First-principles data

ScP5 (space group P21/m)
functional: HSE06
electronic contribution to the dielectric constant: 12.5
refr. index: 3.53
birefringence Δn: 0.192
reflectance R (hν < Eg): 0.312
electronic polarizability αe: 21.3 Å³ per formula unit

magnesium pyrovanadate (space group C2/m)
functional: HSE06
electronic contribution to the dielectric constant: 3.81
refr. index: 1.95
birefringence Δn: 0.187
reflectance R (hν < Eg): 0.104
electronic polarizability αe: 15.3 Å³ per formula unit

pyrochlore Nb2Hg2O7
functional: HSE06
electronic contribution to the dielectric constant: 5.99
lowest optical phonon frequency at Γ: -130 cm-1
maximum zone-center phonon frequency with LO-TO splitting: 892 cm-1

zinc titanium nitride (space group Pna2_1)
functional: r2SCAN
electronic contribution to the dielectric constant: 7.25
ionic dielectric constant: 7.49
refr. index: 2.69
birefringence Δn: 0.092
reflectance R (hν < Eg): 0.210
electronic polarizability αe: 7.72 Å³ per formula unit

orthorhombic perovskite neodymium scandate, crystal structure from r2SCAN with D4 dispersion
functional: r2SCAN
electronic contribution to the dielectric constant: 4.53

AgCsF3 (space group I4/mcm)
functional: HSE06
electronic contribution to the dielectric constant: 3.56
refr. index: 1.89
birefringence Δn: 0.254
reflectance R (hν < Eg): 0.094
electronic polarizability αe: 9.82 Å³ per formula unit

CoFeO5P (space group Pnma)
functional: HSE06
electronic contribution to the dielectric constant: 3.85
refr. index: 1.96
birefringence Δn: 0.191
reflectance R (hν < Eg): 0.105
electronic polarizability αe: 10.2 Å³ per formula unit

DyLiO2 (space group Pnma)
functional: r2SCAN
electronic contribution to the dielectric constant: 3.56
ionic dielectric constant: 10.8
refr. index: 1.89
birefringence Δn: 0.111
reflectance R (hν < Eg): 0.094
electronic polarizability αe: 5.43 Å³ per formula unit

Li2C5O5·2H2O (space group C2/c)
functional: HSE06
electronic contribution to the dielectric constant: 2.90
refr. index: 1.70
birefringence Δn: 0.340
reflectance R (hν < Eg): 0.068
electronic polarizability αe: 16.0 Å³ per formula unit

lithium niobite (space group P6_3/mmc)
functional: r2SCAN
electronic contribution to the dielectric constant: 8.26
lowest optical phonon frequency at Γ: 71 cm-1
maximum zone-center phonon frequency with LO-TO splitting: 733 cm-1
ω_min of the polar optical modes: 227 cm-1
static birefringence: 1.24

Na6CdCl8 (space group Fm-3m)
functional: r2SCAN
electronic contribution to the dielectric constant: 2.50
ionic dielectric constant: 2.90
refr. index: 1.58
birefringence Δn: 0.000
reflectance R (hν < Eg): 0.051
electronic polarizability αe: 28.1 Å³ per formula unit

V2Si2O7 (space group P-1)
functional: HSE06
electronic contribution to the dielectric constant: 3.54
refr. index: 1.88
birefringence Δn: 0.125
reflectance R (hν < Eg): 0.094
electronic polarizability αe: 13.0 Å³ per formula unit

AlCaAsO (space group P6_3mc)
functional: r2SCAN
electronic contribution to the dielectric constant: 5.79
ionic dielectric constant: 5.76
refr. index: 2.41
birefringence Δn: 0.378
reflectance R (hν < Eg): 0.170
electronic polarizability αe: 10.9 Å³ per formula unit

ThCu2Ba2Se5 (space group C2/m)
functional: r²SCAN and r²SCAN+rVV10
electronic contribution to the dielectric constant: 7.09
ionic dielectric constant: 6.80
refr. index: 2.66
birefringence Δn: 0.206
reflectance R (hν < Eg): 0.206
electronic polarizability αe: 42.0 Å³ per formula unit

orthorhombic FeLuO3
functional: r²SCAN+U and HSE06
electronic contribution to the dielectric constant: 5.00
ionic dielectric constant: 19.3
refr. index: 2.24
birefringence Δn: 0.059
reflectance R (hν < Eg): 0.146
electronic polarizability αe: 7.48 Å³ per formula unit

SnV3O9 (space group Cc)
functional: HSE06
electronic contribution to the dielectric constant: 3.91
refr. index: 1.98
birefringence Δn: 0.082
reflectance R (hν < Eg): 0.108
electronic polarizability αe: 24.7 Å³ per formula unit